DFT results

Calculations on HgSc3N in Pm-3m, #221 with r2SCAN yield a formation energy from the elements of -1.24 eV per atom. With PBEsol, we obtain for CuRuMgSi in F-43m, #216 a formation energy from the elements of -0.17 eV per atom. Calculations on Ca3MoN3 in Cmcm with r2SCAN yield a formation energy from the elements of -1.06 eV per atom. Calculations on TlH3Cl6 in R3m, #160 with r2SCAN+rVV10 yield a formation energy from the elements of -0.67 eV per atom. Calculations on Ir2Ca2Si in C2/c, #15 with r2SCAN yield a formation energy from the elements of -0.81 eV per atom. Calculations on ZrNi8Zn3 in P3m1 with r2SCAN yield a formation energy from the elements of -0.18 eV per atom. Calculations on PtKSe2 in I4/mmm, #139 with r2SCAN+rVV10 yield a formation energy from the elements of -0.27 eV per atom. With r2SCAN, we obtain for MnHfB4 in P6/mmm, #191 a formation energy from the elements of -0.68 eV per atom. With mBEEF, we obtain for CaPdZnGa in R3m (remark: doubtful: it includes the strain energy of another functional's geometry) a formation energy from the elements of -0.62 eV per atom. Calculations on La2Ca3Sb3O14 in C2/m, #12 with r2SCAN yield a formation energy from the elements of -2.60 eV per atom. With r2SCAN+rVV10, we obtain for TaAl2ZnS6 in Imma, #74 a formation energy from the elements of -1.16 eV per atom. With r2SCAN+D3, we obtain for NaBa4Sb3O12 in Im-3m a formation energy from the elements of -2.43 eV per atom. With r2SCAN+D3(BJ), we obtain for V3HfS3Se5 in P3m1, #156 a formation energy from the elements of -1.08 eV per atom. Calculations on Ca2SF2 in P-3m1, #164 with r2SCAN+rVV10 yield a formation energy from the elements of -3.53 eV per atom. Calculations on ordered ScSe0.25S0.75 in R-3m, #166 with r2SCAN+rVV10 yield a formation energy from the elements of -2.08 eV per atom. Calculations on Mg5CaP4 in P-3m1, #164 with r2SCAN yield a formation energy from the elements of -0.96 eV per atom. Calculations on SnPdLi4 in Cmcm, #63 with r2SCAN yield a formation energy from the elements of -0.45 eV per atom. Calculations on BaCaSi in Pnma with r2SCAN+rVV10 yield a formation energy from the elements of -0.55 eV per atom. With r2SCAN, we obtain for InB4P4Sb in I-4 a formation energy from the elements of -0.12 eV per atom. Calculations on BaLa6ThAs7O in P4/mmm with r2SCAN+rVV10 yield a formation energy from the elements of -1.87 eV per atom. With r2SCAN, we obtain for Sr3Tm2Si5 in P21/m a formation energy from the elements of -0.65 eV per atom. With r2SCAN, we obtain for Ni3In2S2 in R-3m a formation energy from the elements of -0.49 eV per atom. With r2SCAN+rVV10, we obtain for Ag3Ba6KTe14 in P6_3/mcm, #193 a formation energy from the elements of -1.21 eV per atom. Calculations on LuLaCsF7 in Amm2, #38 with TPSS (remark: doubtful: it includes the strain energy of another functional's geometry) yield a formation energy from the elements of -3.85 eV per atom.